Calculated properties

Formula & Space group & Method & ΔE_H (RPBE) [eV] \\
\hline
monoclinic Be2Si2As3P & C2, no. 5 & RPBE & -0.51 \\
trigonal Zn2Pd2Mg(01-11) surface & P-3m1, no. 164 & RPBE & -0.11 \\